W3NbS8 [R-3m] was studied in PBEsol+DMFT, where its Sommerfeld coefficient equals 7.03 mJ/(mol K²). Within PBEsol+DMFT, AgCo4Ti5 [P4/mmm] is found to have a Sommerfeld coefficient of 48.32 mJ/(mol K²). Within PBEsol+DMFT, the (001) face of Zn2Au2Ni [C2/m] (10.6 Å film) is found to have a Sommerfeld coefficient of 6.990 mJ/(mol K²). Within PBEsol+DMFT, Ag2RhTi [I4/mmm] (at 4.5 GPa) is found to have a Sommerfeld coefficient of 4.552 mJ/(mol K²). Within PBEsol+DMFT, CoRu2 [P-6m2] is found to have a Sommerfeld coefficient of 16.800 mJ/(mol K²). Mg3HfTi2Pt6 [Cmmm] was studied in PBEsol+DMFT, where its Sommerfeld coefficient equals 32.77 mJ/(mol K²). Within PBEsol+DMFT, BaNiZnAl2 [I4mm] is found to have a Sommerfeld coefficient of 10.870 mJ/(mol K²). Within PBEsol+DMFT, Cu4Co5 [I4/mmm] is found to have a Sommerfeld coefficient of 242.46 mJ/(mol K²). Within PBEsol+DMFT, Pd3O8 [R-3] (on the lattice of Ni3O8) is found to have a Sommerfeld coefficient of 22.56 mJ/(mol K²). ScZr4TiPb4 [P4/m] was studied in PBEsol+DMFT, where its Sommerfeld coefficient equals 31.45 mJ/(mol K²). Ni2PdTiGe2 [P4mm] was studied in PBEsol+DMFT, where its Sommerfeld coefficient equals 21.108 mJ/(mol K²). Within PBEsol+DMFT, RhKBr6 [R-3] is found to have a Sommerfeld coefficient of 24.800 mJ/(mol K²).